Simulation summary

Compound	Symmetry	System	Theory	Result	expt.
B2 TiNi	Pm-3m, no. 221	-	r2SCAN	crystallographic density Dx 6.63 g cm⁻³; energy above the convex hull of competing phases 71 meV/atom; atomisation energy per atom 5.00 eV per atom; electronic density of states at the Fermi level N(EF) 1.23 per eV per atom	density 6.45 g/cm³ (austenite)
Tl3AlCl6	Cmc2_1, no. 36	(131)-oriented surface	r2SCAN+rVV10	surface formation energy 0.18 J/m^2	-